First-principles data

rhombohedral Bi in R-3m; PET-OMat-S (machine-learned potential); conventional cell volume (hexagonal axes) 220.1 Å³; number of atoms in the cell 6; volume per atom 36.68 Å³
TlCl in Pm-3m; r²SCAN+rVV10; volume of the conventional unit cell (2 atoms) 54.60 Å³; volume per atom 27.30 Å³
SrGaF6 in Fm-3m; DFT (r2SCAN); volume of the unit cell 632.0 Å³; number of formula units Z 4
Ag2CdSiTe4 in #121; DFT (r2SCAN); volume of the conventional unit cell 505.1 Å³; number of formula units Z 2; volume per atom 31.57 Å³
GdPoCl in P4/nmm; r²SCAN+rVV10; unit cell volume (Z = 2) 161.3 Å³
Ge5CSi10 in P1; DFT (PBEsol); cell volume V 309.0 Å³; number of formula units Z 1
Cd3Hg2SeTe4 in #119; Stillinger-Weber (force field); unit-cell volume 650.9 Å³; number of formula units Z 2
BeO6V2 in #5; DFT (r2SCAN); conventional cell volume 251.1 Å³; number of formula units Z 2; volume per atom 13.95 Å³
Mn3O6Sr in #146; DFT (r2SCAN); volume of the unit cell (hexagonal axes, Z = 3) 386.1 Å³
CrO3Th in #62; r²SCAN+U; conventional cell volume (Z = 4) 262.6 Å³
PtAg2Au in C2/m; DFT (r2SCAN); volume of the conventional unit cell (Z = 2) 133.3 Å³
AlInN4Sc2 in #156; DFT (PBE); cell volume 223.0 Å³; number of atoms in the cell 16; volume per atom 13.94 Å³
CSi2W2Y in #123; SevenNet-l3i5 (machine-learned potential); volume of the unit cell 94.24 Å³; number of atoms in the cell 6; volume per atom 15.71 Å³
K2Mn(SO4)2·2H2O in #2; B3LYP; cell volume (Z = 2) 475.8 Å³
P4Pd in #14; DFT (r2SCAN); cell volume (10 atoms) 169.9 Å³
Bi5La3Ti in #193; r²SCAN+rVV10; cell volume (Z = 2) 531.4 Å³
Ge2Pb5Sn3 in #44; DFT (PBEsol); unit cell volume (20 atoms) 707.4 Å³; volume per atom 35.37 Å³
C2Co2LiNa5O14P2 in #1; r²SCAN+U; unit cell volume (26 atoms) 293.0 Å³
Al2CoPt2 in #44; PET-OMat-S (machine-learned potential); unit cell volume (Z = 2) 141.1 Å³
CsH3Sr in #221; DFT (r2SCAN); unit cell volume 115.1 Å³; number of atoms in the cell 5
Ag7NiO2 in #166; DFT (r2SCAN); unit cell volume (hexagonal axes) 446.4 Å³; number of formula units Z 3
AgY4 in #87; DFT (r2SCAN); unit cell volume 297.3 Å³; number of atoms in the cell 10
CaPt3Sc2 in #123; SOGGA; unit-cell volume 109.7 Å³; number of formula units Z 1
Al2Ge2Te7 in C2/m; DFT (PBEsol); volume of the conventional unit cell (22 atoms) 646.6 Å³; volume per atom 29.39 Å³
In3N6Sc2Y in #12; DFT (PBEsol); cell volume 296.1 Å³; number of formula units Z 2; volume per atom 12.34 Å³
Co6NiRu in #25; DFT (PBEsol); conventional cell volume 85.96 Å³; number of formula units Z 1; volume per atom 10.74 Å³
Ag4F2S in #139; r²SCAN+D3(BJ); unit-cell volume (Z = 2) 261.1 Å³
Ag3K3P2 in #166; DFT (PBEsol); cell volume (hexagonal axes, 24 atoms) 615.3 Å³; volume per atom 25.64 Å³
CdGeO6PbZn in #146; MACE-MPA-0 (machine-learned potential); conventional cell volume (hexagonal axes) 369.7 Å³; number of atoms in the cell 30
BeCdGe2Sb4 in #82; DFT (r2SCAN); cell volume 454.1 Å³; number of atoms in the cell 16; volume per atom 28.38 Å³
CoRh in #227; MACE-MPA-0 (machine-learned potential); volume of the unit cell 416.2 Å³; number of atoms in the cell 32
NPr in #194; DFT (PBE); unit cell volume (4 atoms) 83.00 Å³